Simulation summary

1. YH3 [Pm-3n]: r2SCAN net moment 0.00 μB per formula unit
2. orthorhombic FeNaO2 [C222_1, no. 20]: r2SCAN+U net moment 0.00 μB per formula unit
3. PtZn3 [Pm-3m]: r2SCAN+rVV10 net moment 0.00 μB per formula unit
4. tetragonal AlCl4Cs [I4_1/a, no. 88]: r2SCAN+rVV10 net moment 0.00 μB per formula unit
5. rhombohedral CaF6Rh [R-3, no. 148]: PBEsol net moment 1.00 μB per formula unit
6. trigonal N3ScTi2 [P-3m1, no. 164]: r2SCAN net moment 0.00 μB per formula unit
7. tetragonal Au4NbV3 [I4/mmm, no. 139]: PBEsol+SOC (remark: doubtful: the run may have ended in a false, metastable or unconverged electronic or spin state) net moment 0.01 μB per formula unit
8. Fe2Al3Si [Fd-3m]: r2SCAN net moment 0.00 μB per formula unit
9. orthorhombic CErGaRu2 [Cmcm, no. 63]: HSE06 (remark: another spin order may be lower) net moment 3.86 μB per formula unit
10. rhombohedral CaHf2N4Y [R-3m, no. 166]: r2SCAN net moment 0.00 μB per formula unit
11. SrCoPd [P21/m]: r2SCAN (remark: the magnetic order is undecided) net moment 1.9 μB per formula unit
12. Fe3Mn [P4/mmm]: LDA (remark: other calculations of this phase find no net moment) net moment 6.98 μB per formula unit
13. tetragonal La2NiO6Si [P4/mmm, no. 123]: PBE (remark: another spin order may be lower) net moment 0.54 μB per formula unit
14. monoclinic CoGe3La3 [C2/m, no. 12]: r2SCAN net moment 0.00 μB per formula unit
15. hexagonal FIrLi2 [P6_3/mmc, no. 194]: r2SCAN+rVV10 net moment 0.00 μB per formula unit
16. MnRhO2(SeO3) [Pna21]: r2SCAN+U+rVV10 net moment 4.0 μB per formula unit